ThMnCuGe2 in Cmme was studied in r2SCAN, where its ρ equals 9.04 g/cm3, its energy relative to competing phases equals 32 meV atom⁻¹, its cohesive energy per atom equals 4.69 eV atom⁻¹ and its total DOS at the Fermi energy equals 0.39 per eV per atom. Within r2SCAN, YTiO3F in C2/m is found to have a ρ of 4.16 g/cm3, an energy relative to competing phases of 38 meV atom⁻¹ and a cohesive energy per atom of 6.78 eV atom⁻¹. Within r2SCAN+rVV10, Li3MoO4(OH) in Cc is found to have a ρ of 3.69 g/cm3 and a cohesive energy per atom of 4.84 eV atom⁻¹. Within r2SCAN, Ir2ZnB2 in I4/mmm is found to have a ρ of 13.54 g/cm3, an energy relative to competing phases of 97 meV atom⁻¹, a cohesive energy per atom of 5.85 eV atom⁻¹ and a total DOS at the Fermi energy of 0.08 per eV per atom. Within r2SCAN+rVV10, SrRuP in P2_13 is found to have a ρ of 5.76 g/cm3, an energy relative to competing phases of 202 meV atom⁻¹, a cohesive energy per atom of 4.81 eV atom⁻¹ and a total DOS at the Fermi energy of 0.97 per eV per atom. Within PBE, Sr2SbF7 in C2/c is found to have a ρ of 4.21 g/cm3 and a cohesive energy per atom of 4.67 eV atom⁻¹. cubic Mg2Si was studied in r2SCAN, where its ρ equals 2.00 g/cm3, its energy relative to competing phases equals -85 meV atom⁻¹ and its cohesive energy per atom equals 2.90 eV atom⁻¹. In experiments on it, the density is 1.94 g/cm³ (fluorite, 293 K). Ruddlesden-Popper SrSm2Al2O7 was studied in r2SCAN, where its ρ equals 6.71 g/cm3 and its energy relative to competing phases equals -18 meV atom⁻¹. Within r2SCAN+rVV10, Na2S3 in Cmcm is found to have a ρ of 1.82 g/cm3 and a cohesive energy per atom of 3.06 eV atom⁻¹. Within r2SCAN+U, LiMnP2O7 in P21 is found to have a ρ of 3.03 g/cm3 and an energy relative to competing phases of -8 meV atom⁻¹. Within r2SCAN, NiSnSe in Pca2_1 is found to have a ρ of 7.65 g/cm3, an energy relative to competing phases of 15 meV atom⁻¹, a cohesive energy per atom of 3.83 eV atom⁻¹ and a total DOS at the Fermi energy of 0.12 per eV per atom. Within r2SCAN+rVV10, Cs2AgF6 in Cmc2_1 is found to have a ρ of 4.78 g/cm3, an energy relative to competing phases of -60 meV atom⁻¹ and a cohesive energy per atom of 3.19 eV atom⁻¹.